Formula; Symmetry; Case; Theory; Remark; Result
amorphous HfAl2O5; -; Cl on O's site, mean over sites; HSE06; "this method missed its lab check; a learned potential made the glass; only 2 of 6 sites gave a value"; "Et − EV, vertical transition 0 → +1 3.10 eV; unrelaxed charge transition level, energy below E_CBM, 0 → +1 in the 0 geometry 2.84 eV; Et − EV, vertical transition 0 → -1 6.05 eV; unrelaxed charge transition level, energy below E_CBM, 0 → -1 in the 0 geometry -0.12 eV; Et − EV, vertical transition -1 → 0 3.41 eV; unrelaxed charge transition level, energy below E_CBM, -1 → 0 in the -1 geometry 2.52 eV"
monoclinic Tl2ScSbTe4; P2/m; -; r2SCAN+rVV10; -; "electron effective mass at 8° from [101] 0.18 m_e; electron effective mass along [010] 0.31 m_e; electron effective mass at 14° from [10−1] 0.90 m_e"
tetragonal BeSe (beryllium selenide); P4/nmm; +1% strain along [100], no Poisson relaxation; LDA; -; lowest zone-centre optic mode frequency (negative when imaginary) 130.2 1/cm
monoclinic C12H10Br2; C2/c; -; r2SCAN+rVV10; -; "C 2p orbital occupancy per atom 3.1; H 1s orbital occupancy per atom 0.7; band center ε_1s − E_VBM of occupied H states -5.30 eV; Br 4p orbital occupancy per atom 5.1; band center ε_4p − E_VBM of occupied Br states -2.68 eV"
orthorhombic Ba3Ga2SnGe; Imm2; -; r2SCAN; -; formation energy -0.70 eV atom⁻¹
Ba2CuSi; R3m; -; PBEsol; doubtful: two programs disagree under PBEsol; "product of resistivity and electron mean free path, averaged over directions 23.54 10⁻¹⁶ Ω m²; basal-plane resistivity scaling figure of merit (ρ0λ) 21.47 10⁻¹⁶ Ω m²"
orthorhombic Y6Ag5Ga; Cmmm; -; r2SCAN; -; "bare intraband plasma frequency ħω_p 3.26 eV; minimum unscreened plasma energy over polarizations 3.15 eV; lowest plasmon energy ħω_pl 11.52 eV; plasmonic FOM (−Re ε/Im ε) at 633 nm 0.27; αs (opaque sample) 43 %; light transmittance τv of a 10 nm layer 44 %"
orthorhombic EuB5O7F3; Cmc2_1; -; r2SCAN; -; "second-order elastic constant C44 13.4 GPa; second-order elastic constant C55 96.4 GPa; second-order elastic constant C66 12.1 GPa"
cubic TiRhIrIn; F-43m; -; r2SCAN; -; "volume-normalised absorption cross-section of a small spherical particle in water over 400–700 nm 8.0 μm²/μm³; volume-normalised absorption cross-section of a small spherical particle in water over 700–1350 nm 4.4 μm²/μm³"
trigonal Ge2Sb2Te5(0001) deposited on hexagonal WSe2(0001); -; -; r2SCAN+rVV10 with HSE06 band edges; -; "valence-band edge of Ge2Sb2Te5 above that of WSe2 0.331 eV; conduction-band edge of Ge2Sb2Te5 above that of WSe2 -0.752 eV"
orthorhombic Rb2CrBr2Cl2; Cmce; -; r2SCAN + SOC; -; spin-only magnetisation 0.22 T
monoclinic Np(PO4)F; P2_1/c; -; r2SCAN; -; magnitude of the Np spin magnetic moment with spin-orbit coupling 2.46 μB